Computed values

We ran r²SCAN+rVV10 on CsS$_{3}$Br$_{2}$ (space group P-1, triclinic) and found that its unit cell volume is 393.2 Å³ and its number of formula units Z is 2.
When LiGa$_{3}$ (space group Pm-3m, cubic) is calculated with HSE06, the volume of the unit cell (4 atoms) is 65.21 Å³.
When In$_{2}$WN$_{4}$ (space group Fd-3m, cubic) is calculated with r²SCAN, the cell volume V is 718.5 Å³ and the number of formula units Z is 8.
We ran PBEsol on Ca$_{2}$PoTe (space group P4/mmm, tetragonal) and found that its cell volume V is 129.7 Å³ and its number of atoms in the cell is 4.
We ran rMS-RPBEl on RuFeP4 (space group P2/m) and found that its unit cell volume is 81.20 Å³ and its number of atoms in the cell is 6.
We ran PET-OMAD-S (machine-learned potential) on dimagnesium silicide (space group Fm-3m, cubic) and found that its cell volume is 252.7 Å³, its number of atoms in the cell is 12 and its volume per atom is 21.06 Å³.
When tetragonal Zn2AsBr (space group I-42d, tetragonal) is calculated with r²SCAN+rVV10, the unit cell volume is 391.2 Å³, the number of atoms in the cell is 16 and the volume per atom is 24.45 Å³.
When ScIn$_{2}$AlN$_{4}$ (space group Pmm2, orthorhombic) is calculated with MS-PBEl, the unit cell volume (8 atoms) is 92.10 Å³ and the volume per atom is 11.51 Å³.
When Co9ZnGa2 (space group P4/mmm) is calculated with PBEsol, the unit-cell volume is 132.3 Å³ and the number of atoms in the cell is 12.
When K$_{3}$Na$_{2}$I$_{5}$ (space group Immm, orthorhombic) is calculated with PBEsol, the unit cell volume is 778.5 Å³ and the number of formula units Z is 2.
When yttrium oxytungstate (space group P2/c, monoclinic) is calculated with r²SCAN+rVV10, the unit cell volume (36 atoms) is 443.5 Å³.
When Hf$_{3}$O (space group R-3c, rhombohedral) is calculated with PBE, the cell volume V (hexagonal axes) is 417.8 Å³ and the number of formula units Z is 6.
We ran PBEsol on Ni2Si3 (space group P63/mmc) and found that its cell volume (10 atoms) is 127.8 Å³ and its volume per atom is 12.78 Å³.
We ran Stillinger-Weber (force field) on Hg$_{3}$TeSe$_{2}$ (space group Pm, monoclinic) and found that its unit-cell volume (Z = 2) is 359.0 Å³.
We ran r²SCAN on Nb$_{2}$Mn$_{3}$Ni (space group P6$_{3}$/mmc, hexagonal) and found that its volume of the unit cell is 170.8 Å³, its number of atoms in the cell is 12 and its volume per atom is 14.23 Å³.
We ran r²SCAN+rVV10 on Rb$_{3}$Ac$_{2}$PuS$_{6}$ (space group C2/m, monoclinic) and found that its unit-cell volume is 747.4 Å³, its number of atoms in the cell is 24 and its volume per atom is 31.14 Å³.
We ran r²SCAN on B2 YZn (space group Pm-3m) and found that its unit-cell volume (2 atoms) is 45.32 Å³.
When TiMoGe4 (space group P2/c) is calculated with r²SCAN, the conventional cell volume (Z = 2) is 186.2 Å³ and the volume per atom is 15.51 Å³.
When c-trihafnium tetranitride is calculated with vdW-DF2, the cell volume is 329.0 Å³ and the number of atoms in the cell is 28.
When Ba$_{3}$BiP (space group Pnma, orthorhombic) is calculated with r²SCAN+rVV10, the conventional cell volume (20 atoms) is 865.0 Å³.
We ran PBE+D3(BJ) on BiAsSb2S2Te4 (space group Cm) and found that its conventional cell volume (20 atoms) is 574.7 Å³.
When orthorhombic perovskite neodymium gallium oxide is calculated with r²SCANh, the cell volume (20 atoms) is 229.6 Å³.
We ran SevenNet-0 (machine-learned potential) on LaYSc$_{2}$O$_{6}$ (space group P4/mmm, tetragonal) and found that its unit-cell volume (Z = 1) is 133.0 Å³.
We ran rev-vdW-DF2 on zirconium silicon telluride (space group P-3m1, trigonal) and found that its cell volume V (Z = 2) is 138.6 Å³ and its volume per atom is 23.10 Å³.